Computed values

HSE predicts that ordered Hf₀.₂Zr₀.₈Se₂ [P3̄m1, #164] has a theoretical min. direct gap of 1.797 eV.
r²SCAN gives K₃NaZn₂Ge₂ [Pm, #6] an E_form of -0.19 eV atom⁻¹.
r²SCAN+rVV10 gives MgIrCl₆ [C2, #5] a theoretical single-layer band gap of 0.20 eV and a theoretical monolayer minimum same-spin direct bandgap of 0.21 eV.
r²SCAN gives CaGe2S4 [Pnma] a shear modulus of 19.6 GPa, a modulus of elasticity in tension of 51.4 GPa, a Poisson's coefficient ν of 0.31, a ρ_calc of 3.06 g/cm3, a bulk modulus of 45.1 GPa and a universal elastic anisotropy (AU) of 0.33.
r²SCAN predicts that KGd₂CuSe₄ [Cmcm, #63] has a ρ_calc of 5.81 g/cm3, an E_compound − E_competing phases of -21 meV atom⁻¹ and a cohesion energy of 4.60 eV atom⁻¹.
r²SCAN gives SrMg4Pt [Pmma] an ε′(633 nm) of -10 and an imaginary permittivity ε″ at 633 nm of 12.
HSE gives Mg3MnScN4 [Cm] a theoretical E_gap of 2.17 eV.
GGA-PBEsol gives Co₂ZnGe [P4/mmm, #123] a mean density of states in a window of roughly ±0.2 eV centred on EF of 0.610 states/eV per atom, an average Fermi velocity of 2.609 10⁵ m/s, a GH of 66.37 GPa, an E_Hill of 178.7 GPa, an elastic constant C11 of 240.1 GPa and an elastic constant C12 of 189.8 GPa.
r²SCAN predicts that V_Ge-Hᵢ in rutile GeO₂ (remark: v_Ge–H_i can rearrange into a lower defect; v_Ge(-4) may not be converged; v_Ge can rearrange into a lower defect) has a binding energy (positive means attraction) for (V_Ge-Hᵢ)³⁻ from V_Ge⁴⁻ + Hᵢ⁺ of 3.47 eV.
r²SCAN gives MgRh2P [Pnma] an E_form of -0.79 eV atom⁻¹.
r²SCAN predicts that Ti₃Ni₂Au₃ [P6̄2m, #189] has a unit-cell edge length a of 6.778 Å and a unit-cell edge length c of 3.053 Å.
r²SCAN+rVV10 predicts that Rb₂K₄Co₂O₅ [P4₂/mnm, #136] has a bulk modulus B0 of 44 GPa.
r²SCAN+rVV10 predicts that K₃Ag₂Cl₇ [I4/mmm, #139] has a visible light transmittance of a 10 nm film of 92 %, a hyperbolic bandwidth of 0.42 eV and an interband ε2 averaged over 800–2500 nm of 6.3.
r²SCAN predicts that Ca₂InSn₂ [P4/mbm, #127] has an interband contribution to ε2 at 0.5 eV of 38, an interband contribution to ε2 at 0.75 eV of 37, an interband contribution to ε2 at 1 eV of 34, an interband contribution to ε2 at 1.25 eV of 31, an interband contribution to ε2 at 1.5 eV of 21 and an interband contribution to ε2 at 2 eV of 18.
HSE gives Gd10Lu3Sc3O24 [R3] a theoretical E_gap of 5.04 eV.
r²SCAN+SOC gives holes in Ba₃Sc₄O₉ [R3̄m, #166] a S (900 K, doping 1e+18 cm⁻³) of 782 μV K⁻¹, a S (900 K, doping 1e+19 cm⁻³) of 584 μV K⁻¹, a S (900 K, doping 1e+20 cm⁻³) of 389 μV K⁻¹ and a S (900 K, doping 1e+21 cm⁻³) of 217 μV K⁻¹.